Computed values

compound & symmetry & functional & remark & result \\
\hline
Al2VF9 & P-3m1 & r²SCAN+U & has imaginary modes & most imaginary phonon frequency -66 cm-1; highest phonon frequency 779 cm-1; highest longitudinal phonon frequency at gamma 779 cm-1 \\
BaAuScS3 & P2_1/m & DFT (r2SCAN) & has imaginary modes & most imaginary phonon frequency -28 cm-1 \\
Ca3AgO4 & Pm-3m & DFT (r2SCAN) & has imaginary modes & most imaginary phonon frequency -282 cm-1 \\
MgCoMn3O8 & C2/m & r²SCAN+U & has imaginary modes & most imaginary phonon frequency -155 cm-1; highest phonon frequency 675 cm-1; highest longitudinal phonon frequency at gamma 656 cm-1 \\